First-principles data

At the rSCAN level, cubic PdCuZn2 (space group Fm-3m, no. 225) (constrained to the PdCuAl2 lattice) shows a density of electronic states g(E) within roughly 0.2 eV on either side of the Fermi level of 0.297 states/eV per atom and a mean Fermi velocity ⟨vF⟩ of 11.72 10⁵ m/s. According to DFT-HSE06, hexagonal CaAg3Ga2 (space group P6/mmm, no. 191) has a density of electronic states g(E) within roughly 0.2 eV on either side of the Fermi level of 0.334 states/eV per atom. According to DFT-PBEsol, monoclinic Ta5Al (space group C2/m, no. 12) (under 6 GPa) has a density of electronic states g(E) within roughly 0.2 eV on either side of the Fermi level of 0.788 states/eV per atom. According to DFT (LDA), the (100) face of monoclinic RuIr3Co (space group C2/m, no. 12) (slab thickness = 9.7 Å) has a density of electronic states g(E) within roughly 0.2 eV on either side of the Fermi level of 1.221 states/eV per atom, a spin polarization near the Fermi level of -3.47 % and a largest local magnetic moment (spin contribution) of 1.421 Bohr magnetons. According to HSE12s, the (001) face of orthorhombic AgCu3 (space group Imma, no. 74) (slab thickness = 22.1 Å) (remark: doubtful) has a density of electronic states g(E) within roughly 0.2 eV on either side of the Fermi level of 0.206 states/eV per atom. According to WC, a (001) surface slab of Sc6Ag5Sn (slab thickness ca. 7 Å, Miller indices {110} referred to the underlying cubic lattice) has a density of electronic states g(E) within roughly 0.2 eV on either side of the Fermi level of 1.153 states/eV per atom. According to DFT-PBEsol, monoclinic CeCO (space group C2/m, no. 12) has a density of electronic states g(E) within roughly 0.2 eV on either side of the Fermi level of 1.496 states/eV per atom. According to DFT-PBEsol, rhombohedral La4RhAg2In (space group R-3m, no. 166) (under biaxial strain of +3% in the (0001) plane) has a density of electronic states g(E) within roughly 0.2 eV on either side of the Fermi level of 0.865 states/eV per atom, an E_strained − E_unstrained of 14.51 meV/atom and a ⟨σ∥⟩ (tension positive) of 2.836 GPa. According to BLYP, the (110) face of tetragonal La3ZnIn2 (space group P4/mmm, no. 123) (slab thickness = 10.6 Å) has a density of electronic states g(E) within roughly 0.2 eV on either side of the Fermi level of 0.930 states/eV per atom. At the DFT-r2SCAN level, RhSn (space group Pnma) (-2.4% biaxial strain in the (100) plane) shows a density of electronic states g(E) within roughly 0.2 eV on either side of the Fermi level of 0.428 states/eV per atom, an E_strained − E_unstrained of 10.21 meV/atom and a ⟨σ∥⟩ (tension positive) of -3.468 GPa. According to DFT-HSE06, tetragonal BaAg2AlTe4 (space group I-42m, no. 121) has a density of electronic states g(E) within roughly 0.2 eV on either side of the Fermi level of 0.332 states/eV per atom. At the DFT (LDA) level, AuCu3In (space group Imma) shows a density of electronic states g(E) within roughly 0.2 eV on either side of the Fermi level of 0.287 states/eV per atom. According to DFT (LDA), B11 TiAu (shear strain of +3.38% between the [110] and [001] directions) has a density of electronic states g(E) within roughly 0.2 eV on either side of the Fermi level of 0.513 states/eV per atom, a mean Fermi velocity ⟨vF⟩ of 4.185 10⁵ m/s, an E_strained − E_unstrained of 6.044 meV/atom and a τ of 3.538 GPa. According to DFT-HSE06, the (110) face of cubic Sr2PdAg (space group Fm-3m, no. 225) (slab thickness = 7.9 Å) has a density of electronic states g(E) within roughly 0.2 eV on either side of the Fermi level of 0.345 states/eV per atom. At the AM05 level, orthorhombic BaAsF (space group Cmcm, no. 63) (under biaxial strain of +2% in the (001) plane) (remark: doubtful) shows a density of electronic states g(E) within roughly 0.2 eV on either side of the Fermi level of 0.174 states/eV per atom. At the DFT-HSE06 level, the (100) face of triclinic Ag7Cu2 (space group P-1, no. 2) (slab thickness = 9.3 Å) shows a density of electronic states g(E) within roughly 0.2 eV on either side of the Fermi level of 0.224 states/eV per atom.